Sr2AgO2I (R-3m) by HSE → calculated band gap 3.79 eV
cubic Cr4AlCuS8 (F-43m) by HSE → calculated band gap 2.12 eV
monoclinic Bi3PtNi (P21/m) by SG4 → calculated band gap 0.00 eV
rhombohedral Zn3MnTe4 (R3m), parallel (FM) spin order by HSE → calculated band gap 1.96 eV